Calculated properties

1. monoclinic Y4SiTeS2 (space group No. 10): DFT (r2SCAN) yttrium 4d density of states at the Fermi energy per eV per yttrium atom 0.51, silicon 3p density of states at the Fermi energy per eV per silicon atom 0.13, tellurium 5s density of states at the Fermi energy per eV per tellurium atom 0.002, tellurium 5p density of states at the Fermi energy per eV per tellurium atom 0.076, sulfur 3p density of states at the Fermi energy per eV per sulfur atom 0.056
2. rhombohedral SrCrF6 (space group No. 148): r2SCAN+U (remark: has imaginary modes; without LO-TO splitting) highest Γ-point phonon frequency 617 1/cm
3. monoclinic Sr2EuI6 (space group No. 12): r2SCAN+U average europium spin moment with its induced spin polarisation included 6.96 Bohr magnetons
4. monoclinic C14H8Cu2N6O (space group No. 15), V_{N} defect, 8f site at (0.13, 0.18, 0.13), in equilibrium with the host's decomposition products: r2SCAN+rVV10 with HSE06 band edges defect formation energy with E_F halfway between the VBM and CBM 1.65 eV
5. Sc3SiS2 (space group Immm): DFT (r2SCAN) resistivity temperature coefficient α at 300 K 0.40 % per K, resistivity ρ at T = 77 K 1.6 μΩ cm, lowest 8 nm nanowire resistivity among the three axes at 300 K 28 μΩ cm, current-weighted electron mean free path at 300 K 11 nm, Drude lifetime τ_D at T = 300 K 16 fs, electronic heat conductivity λ_e at 300 K by the Wiedemann–Franz–Lorenz law 42 W/m-K
6. orthorhombic CdBeS2 (space group No. 33), S_{i} defect: r2SCAN with HSE06 band edges (2+/+) CTL above the VBM 0.47 eV, (2+/+) CTL below the CBM 3.13 eV, (+/0) CTL above the VBM 0.74 eV, (+/0) CTL below the CBM 2.86 eV, (0/2-) CTL above the VBM 3.23 eV, (0/2-) CTL below the CBM 0.37 eV
7. monoclinic MgPd2ZnGa (space group No. 11): DFT (r2SCAN) 4d orbital population per Pd atom (occupied states) 9.5, centroid of the occupied Pd 4d PDOS (E_F = 0) -3.35 eV, 3d orbital population per Zn atom (occupied states) 10, centroid of the occupied Zn 3d PDOS (E_F = 0) -7.51 eV, 4s orbital population per Ga atom (occupied states) 1.3, centroid of the occupied Ga 4s PDOS (E_F = 0) -6.74 eV
8. LuMn6Ge6 (space group P6/mmm): DFT (r2SCAN) formation energy per atom -0.29 eV/atom
9. MgIn5Ga4 (space group P4/mmm): DFT (r2SCAN) volume 22.5 Å^3/atom
10. F-43m TiCoSb(110) on P4/nmm ThOS(001): r2SCAN+rVV10 work of separation 1.33 J/m², minimum interfacial distance 2.21 Å
11. ZnFeRhO4 (space group Imma), (001) surface: r2SCAN+U surface ionization potential 5.03 eV
12. hexagonal AuHf3N2 (space group No. 194): DFT (r2SCAN) volume 14.4 Å^3/atom
13. In2Al3P4Sb (space group R3m): DFT (r2SCAN) (remark: without LO-TO splitting) highest Γ-point phonon frequency 447 1/cm
14. tetragonal MnNb2Rh3 (space group No. 123): DFT (r2SCAN) (remark: not the ground state) lowest Γ-point phonon frequency excluding acoustic modes (imaginary reported as negative) 88.28 1/cm
15. MoAl5 (space group R-3c): AM05 (remark: doubtful: it includes the strain energy of another functional's geometry) relative total energy (P321 phase taken as zero) 2.20 meV atom⁻¹
16. Bi4SSeTe4 (space group R3m), +2% uniaxial strain along [11-20], other dimensions held: hybrid DFT (HSE06) calculated direct gap E_g,dir 0.471 eV